Computed values

As2Se2S (space group C2/m), holes; r2SCAN with spin–orbit coupling (remark: The undoped crystal's own electrons and holes change the coefficient by 10 μV/K or more up to 10¹⁸ per cm³ at 600 K and up to 10¹⁹ at 900 K, and the second set's often at heavier doping and lower temperature too. Those values, of which some even have their sign reversed, hang on the gap, and on giving electrons and holes the same relaxation time. r2SCAN usually makes a gap too narrow. HSE06 gives these bands a gap of 1.08 eV); Seebeck coefficient S at room temperature and doping concentration 1e+18 cm⁻³ 535 μV K⁻¹; Seebeck coefficient S at room temperature and doping concentration 1e+19 cm⁻³ 341 μV K⁻¹; Seebeck coefficient S at room temperature and doping concentration 1e+20 cm⁻³ 174 μV K⁻¹; Seebeck coefficient S at room temperature and doping concentration 1e+21 cm⁻³ 58 μV K⁻¹
AuCl (space group I4<sub>1</sub>/amd), electrons as charge carriers; r2SCAN with spin–orbit coupling; Seebeck coefficient S at room temperature and doping concentration 1e+18 cm⁻³ -271 μV K⁻¹; Seebeck coefficient S at room temperature and doping concentration 1e+19 cm⁻³ -106 μV K⁻¹; Seebeck coefficient S at room temperature and doping concentration 1e+20 cm⁻³ -24 μV K⁻¹
CsCuS<sub>4</sub> (space group P2<sub>1</sub>2<sub>1</sub>2<sub>1</sub>), holes; r2SCAN with spin–orbit coupling (remark: The holes are so heavy that they may hop rather than move in bands, which the calculation assumes); Seebeck coefficient S at room temperature and doping concentration 1e+18 cm⁻³ 749 μV K⁻¹; Seebeck coefficient S at room temperature and doping concentration 1e+19 cm⁻³ 550 μV K⁻¹; Seebeck coefficient S at room temperature and doping concentration 1e+20 cm⁻³ 353 μV K⁻¹; Seebeck coefficient S at room temperature and doping concentration 1e+21 cm⁻³ 160 μV K⁻¹
Pd<sub>3</sub>PtS<sub>4</sub> (space group P4<sub>2</sub>/m), electrons as charge carriers; HSE06 with spin–orbit coupling; Seebeck coefficient S at room temperature and doping concentration 1e+18 cm⁻³ -441 μV K⁻¹; Seebeck coefficient S at room temperature and doping concentration 1e+19 cm⁻³ -247 μV K⁻¹; Seebeck coefficient S at room temperature and doping concentration 1e+20 cm⁻³ -84 μV K⁻¹; Seebeck coefficient S at room temperature and doping concentration 1e+21 cm⁻³ -46 μV K⁻¹
GaTe (space group R-3m), electrons as charge carriers; HSE06 with spin–orbit coupling; Seebeck coefficient S at room temperature and doping concentration 1e+18 cm⁻³ -419 μV K⁻¹; Seebeck coefficient S at room temperature and doping concentration 1e+19 cm⁻³ -227 μV K⁻¹; Seebeck coefficient S at room temperature and doping concentration 1e+20 cm⁻³ -76 μV K⁻¹
WMo3Te6Se2 (space group P-6m2), holes; r2SCAN with spin–orbit coupling (remark: The undoped crystal's own electrons and holes change the coefficient by 10 μV/K or more up to 10¹⁹ per cm³ at 600 K and up to 10²⁰ at 900 K, and the second set's often at heavier doping and lower temperature too. Those values, of which some even have their sign reversed, hang on the gap, and on giving electrons and holes the same relaxation time. r2SCAN usually makes a gap too narrow); Seebeck coefficient S at room temperature and doping concentration 1e+18 cm⁻³ 556 μV K⁻¹; Seebeck coefficient S at room temperature and doping concentration 1e+19 cm⁻³ 359 μV K⁻¹; Seebeck coefficient S at room temperature and doping concentration 1e+20 cm⁻³ 172 μV K⁻¹; Seebeck coefficient S at room temperature and doping concentration 1e+21 cm⁻³ 44 μV K⁻¹
IrSiS (space group P2<sub>1</sub>/c), holes; HSE06 with spin–orbit coupling; Seebeck coefficient S at room temperature and doping concentration 1e+18 cm⁻³ 448 μV K⁻¹; Seebeck coefficient S at room temperature and doping concentration 1e+19 cm⁻³ 262 μV K⁻¹; Seebeck coefficient S at room temperature and doping concentration 1e+20 cm⁻³ 140 μV K⁻¹; Seebeck coefficient S at room temperature and doping concentration 1e+21 cm⁻³ 67 μV K⁻¹
Cs<sub>2</sub>HgF<sub>4</sub> (space group I4/mmm), electrons as charge carriers; HSE06 with spin–orbit coupling; Seebeck coefficient S at room temperature and doping concentration 1e+18 cm⁻³ -424 μV K⁻¹; Seebeck coefficient S at room temperature and doping concentration 1e+19 cm⁻³ -232 μV K⁻¹; Seebeck coefficient S at room temperature and doping concentration 1e+20 cm⁻³ -80 μV K⁻¹
Ba2CaMoO6 (space group Fm-3m), electrons; r2SCAN with spin–orbit coupling; Seebeck coefficient S at room temperature and doping concentration 1e+18 cm⁻³ -600 μV K⁻¹; Seebeck coefficient S at room temperature and doping concentration 1e+19 cm⁻³ -402 μV K⁻¹; Seebeck coefficient S at room temperature and doping concentration 1e+20 cm⁻³ -212 μV K⁻¹; Seebeck coefficient S at room temperature and doping concentration 1e+21 cm⁻³ -70 μV K⁻¹
BaMg(CO3)2 (space group R-3c), electrons; HSE06 with spin–orbit coupling; Seebeck coefficient S at room temperature and doping concentration 1e+18 cm⁻³ -497 μV K⁻¹; Seebeck coefficient S at room temperature and doping concentration 1e+19 cm⁻³ -302 μV K⁻¹; Seebeck coefficient S at room temperature and doping concentration 1e+20 cm⁻³ -136 μV K⁻¹; Seebeck coefficient S at room temperature and doping concentration 1e+21 cm⁻³ -42 μV K⁻¹
Ag2MgGaF7 (space group Imma), electrons; HSE06 with spin–orbit coupling; Seebeck coefficient S at room temperature and doping concentration 1e+18 cm⁻³ -415 μV K⁻¹; Seebeck coefficient S at room temperature and doping concentration 1e+19 cm⁻³ -224 μV K⁻¹; Seebeck coefficient S at room temperature and doping concentration 1e+20 cm⁻³ -74 μV K⁻¹
Ba<sub>3</sub>InB<sub>9</sub>O<sub>18</sub> (space group P6<sub>3</sub>/m), electrons as charge carriers; HSE06 with spin–orbit coupling; Seebeck coefficient S at room temperature and doping concentration 1e+18 cm⁻³ -427 μV K⁻¹; Seebeck coefficient S at room temperature and doping concentration 1e+19 cm⁻³ -234 μV K⁻¹; Seebeck coefficient S at room temperature and doping concentration 1e+21 cm⁻³ -13 μV K⁻¹